Computed values

When O replacing P (OP) in Sr2CaP2 (Ibam) is calculated with r²SCAN+rVV10 with HSE06 band edges, the emission bandwidth at 300 K for hole capture by a center of charge 0 is 0.39 eV.
When As replacing Ta (AsTa) in B-Ta2O5 is calculated with r²SCAN with HSE06 band edges, the emission bandwidth at 300 K for hole capture by a center of charge -2 is 0.64 eV.
We ran r²SCAN with HSE06 band edges on an As vacancy (VAs) in chalcopyrite MgSiAs2 (I-42d) and found that its emission bandwidth at 300 K for hole capture by a center of charge -1 is 0.29 eV.
When interstitial Li in Li7TaO6 (R3) is calculated with r²SCAN with HSE06 band edges (remark: further charges may be stable), the emission bandwidth at 300 K for hole capture by a center of charge 0 is 0.78 eV.
When Si replacing N (SiN) in TaON (C2/m) (site multiplicity 4, Wyckoff letter i, coordinates 0.05, 0, 0.86) is calculated with r²SCAN with HSE06 band edges (remark: further charges may be stable), the emission bandwidth at 300 K for hole capture by a center of charge -1 is 0.42 eV.
We ran r²SCAN with HSE06 band edges on Ni on Li's site in LiTaO3 (Pnma) (remark: further charges may be stable) and found that its luminescence band width at 300 K for capture of an electron by the defect with charge +2 is 0.70 eV.
When Co replacing Cu (CoCu) in Cu2CdGeTeSe3 (Cm) is calculated with r²SCAN+rVV10 with HSE06 band edges (remark: further charges may be stable), the emission bandwidth at 300 K for hole capture by a center of charge 0 is 0.22 eV.
We ran r²SCAN+rVV10 with HSE06 band edges on N in an interstitial position (N_i) in molybdenite (MoS2) (P63/mmc) and found that its luminescence band width at 300 K for capture of an electron by the defect with charge 0 is 0.18 eV.
We ran r²SCAN with HSE06 band edges on interstitial Zr in cubic BaZrO3 (Pm-3m) (remark: further charges may be stable) and found that its emission bandwidth at 300 K for hole capture by a center of charge +3 is 0.66 eV.
We ran r²SCAN with HSE06 band edges on O replacing F (OF) in LiAsF6 (R-3) and found that its emission bandwidth at 300 K for hole capture by a center of charge -1 is 0.92 eV.
We ran r²SCAN with HSE06 band edges on a Li vacancy (VLi) in LiGeBO4 (I-4) (remark: further charges may be stable) and found that its luminescence band width at 300 K for capture of an electron by the defect with charge 0 is 0.87 eV.
When N replacing S (NS) in KHfS2F (P21/m) (Wyckoff position 2e at (0.68, 0.25, 0.97)) is calculated with r²SCAN with HSE06 band edges (remark: further charges may be stable), the luminescence band width at 300 K for capture of an electron by the defect with charge 0 is 0.56 eV.